Q: What does PET-OMAD-S (machine-learned potential) give for Ta₂Si (I4/mcm)?
A: The unit-cell volume (Z = 4) is 189.8 Å³.

Task: estimate the HSEsol result for CuSnSb (P3m1).
Answer: volume of the unit cell (3 atoms) 67.59 Å³

Q: What does PET-MAD-S 1.6 (machine-learned potential) give for Ba₂ScTaO₆ (Amm2)?
A: The conventional cell volume (Z = 2) is 281.4 Å³.

Task: estimate the SevenNet-0 (machine-learned potential) result for LiTaO₃ (R3̄c).
Answer: volume of the conventional unit cell (hexagonal axes, Z = 6) 328.8 Å³

Task: estimate the DFT-PBE result for Si₂CSn (Pmm2).
Answer: cell volume V 70.87 Å³ and number of atoms in the cell 4

Task: estimate the DFT (LDA) result for Hf2PtSe6 (R-3).
Answer: cell volume V (hexagonal axes, 27 atoms) 608.7 Å³

Q: What does PET-MAD-S 1.6 (machine-learned potential) give for ordered Al₀.₅Ga₀.₅As (P1)?
A: The unit-cell volume is 366.4 Å³ and the number of atoms in the cell is 16.

Q: What does DFT-r2SCAN give for ZnW₂O₅ (Cmmm)?
A: The conventional cell volume (16 atoms) is 193.0 Å³.